DFT results

Calculations on a vacant Mg site in MgBeO2 (No. 33) (under the most favorable growth conditions for the defect) with r2SCAN with HSE06 band edges yield a ΔEf(q = +3) with the Fermi energy at the VBM of 1.61 eV, a ΔEf(q = +2) with the Fermi energy at the VBM of 1.75 eV, a ΔEf(q = +1) with the Fermi energy at the VBM of 2.58 eV, a ΔEf(q = -1) with the Fermi energy at the VBM of 4.48 eV and a ΔEf(q = -2) with the Fermi energy at the VBM of 7.46 eV. With r2SCAN with HSE06 band edges, we obtain for a vacant Ba site in BaSi7N10 (No. 7) (under the most favorable growth conditions for the defect) (remark: further charges may be stable) a ΔEf(q = -1) with the Fermi energy at the VBM of 6.48 eV and a ΔEf(q = -2) with the Fermi energy at the VBM of 8.08 eV. Calculations on a vacant O site in Pb2ZrTiO6 (lead zirconate titanate 50/50) (No. 160) (9b site (0.17, 0.83, 0.29), under growth conditions most favorable to the defect) with r2SCAN with HSE06 band edges (remark: further charges may be stable) yield a ΔEf(q = +2) with the Fermi energy at the VBM of -2.89 eV, a ΔEf(q = +1) with the Fermi energy at the VBM of 0.07 eV and a ΔEf(q = 0) with the Fermi energy at the VBM of 2.75 eV. With r2SCAN with HSE06 band edges, we obtain for substitutional Pr on the Ca site in diopside (calcium magnesium disilicate) (No. 15) (under the most favorable growth conditions for the defect) a ΔEf(q = +1) with the Fermi energy at the VBM of -4.00 eV. Calculations on substitutional Be on the B site in BaHf(BO3)2 (No. 167) (under the most favorable growth conditions for the defect) with r2SCAN with HSE06 band edges (remark: further charges may be stable) yield a ΔEf(q = +2) with the Fermi energy at the VBM of 1.18 eV, a ΔEf(q = +1) with the Fermi energy at the VBM of 1.67 eV, a ΔEf(q = 0) with the Fermi energy at the VBM of 2.07 eV and a ΔEf(q = -1) with the Fermi energy at the VBM of 3.42 eV. With r2SCAN with HSE06 band edges, we obtain for substitutional Mn on the Ca site in Ba2CaC6O6N6 (No. 148) (Δμ from equilibrium with the host's decomposition products) (remark: further charges may be stable) a ΔEf(q = -2) with the Fermi energy at the VBM of 12.76 eV. With r2SCAN with HSE06 band edges, we obtain for substitutional Be on the B site in CaGe(BO3)2 (No. 148) (under the most favorable growth conditions for the defect) (remark: further charges may be stable) a ΔEf(q = +2) with the Fermi energy at the VBM of 1.17 eV, a ΔEf(q = +1) with the Fermi energy at the VBM of 1.83 eV, a ΔEf(q = 0) with the Fermi energy at the VBM of 2.30 eV and a ΔEf(q = -1) with the Fermi energy at the VBM of 4.33 eV. Calculations on interstitial Ge in 4H-germanium (No. 194) (under the most favorable growth conditions for the defect) with r2SCAN with HSE06 band edges (remark: further charges may be stable) yield a ΔEf(q = +2) with the Fermi energy at the VBM of 3.29 eV, a ΔEf(q = +1) with the Fermi energy at the VBM of 3.71 eV and a ΔEf(q = 0) with the Fermi energy at the VBM of 3.21 eV. With r2SCAN with HSE06 band edges, we obtain for interstitial H in LaBiO4 (C2/c) (in equilibrium with the phases into which the crystal would decompose) (remark: further charges may be stable) a ΔEf(q = +1) with the Fermi energy at the VBM of -1.72 eV and a ΔEf(q = -1) with the Fermi energy at the VBM of 2.81 eV. Calculations on Al on Si's site in Li5La5Si4N12 (P-4b2) (in the growth that favours it most) with r2SCAN with HSE06 band edges (remark: further charges may be stable) yield a ΔEf(q = +1) with the Fermi energy at the VBM of 1.73 eV, a ΔEf(q = 0) with the Fermi energy at the VBM of 1.63 eV and a ΔEf(q = -1) with the Fermi energy at the VBM of 2.37 eV. Calculations on H in an interstitial position in SnB4O7 (tin(II) tetraborate) (No. 31) (under the most favorable growth conditions for the defect) with r2SCAN with HSE06 band edges yield a ΔEf(q = +1) with the Fermi energy at the VBM of -0.77 eV and a ΔEf(q = -1) with the Fermi energy at the VBM of 5.81 eV. With r2SCAN with HSE06 band edges, we obtain for a vacant O site in spinel magnesium orthogermanate (under the most favorable growth conditions for the defect) (remark: further charges may be stable) a ΔEf(q = +2) with the Fermi energy at the VBM of -2.82 eV, a ΔEf(q = +1) with the Fermi energy at the VBM of -0.70 eV and a ΔEf(q = 0) with the Fermi energy at the VBM of 1.85 eV. Calculations on Ga on Ge's site in Rb3AuGe4 (Pmmn) (site 4e at 0.25 0.64 0.17, in the growth that favours it most) with r2SCAN with HSE06 band edges yield a ΔEf(q = -1) with the Fermi energy at the VBM of 1.20 eV. With r2SCAN with HSE06 band edges, we obtain for Al on Pb's site in Rb2Li14Pb3O14 (Immm) (site 2c at 0.5 0.5 0, in the growth that favours it most) a ΔEf(q = +2) with the Fermi energy at the VBM of 1.16 eV, a ΔEf(q = 0) with the Fermi energy at the VBM of 1.68 eV and a ΔEf(q = -1) with the Fermi energy at the VBM of 3.26 eV. Calculations on a Zn-on-Mg antisite defect in Mg4ZnSe5 (No. 160) (3a site (0, 0, 0.4), most favorable growth conditions for the defect) with r2SCAN+rVV10 with HSE06 band edges yield a ΔEf(q = +2) with the Fermi energy at the VBM of 0.93 eV and a ΔEf(q = 0) with the Fermi energy at the VBM of 0.02 eV. Calculations on a vacant S site in Hf2TeS6 (No. 12) (Wyckoff 4i, x = 0.49, y = 0, z = 0.74, growth conditions giving the defect its lowest formation energy) with r2SCAN+rVV10 with HSE06 band edges yield a ΔEf(q = +2) with the Fermi energy at the VBM of 0.05 eV, a ΔEf(q = +1) with the Fermi energy at the VBM of 0.78 eV, a ΔEf(q = 0) with the Fermi energy at the VBM of 1.30 eV, a ΔEf(q = -1) with the Fermi energy at the VBM of 2.64 eV and a ΔEf(q = -2) with the Fermi energy at the VBM of 4.04 eV.